Computed values

## Cs6HI2Cl3 (space group C2/m)
r²SCAN+rVV10 results
electrons per atom (filled shells, Cs 5p): 6.0
band centre from the valence band top (filled shells, Cs 5p): -8.16 eV
electrons per atom (filled shells, H 1s): 1.6
band centre from the valence band top (filled shells, H 1s): -0.07 eV
electrons per atom (filled shells, I 5p): 5.7
band centre from the valence band top (filled shells, I 5p): -1.67 eV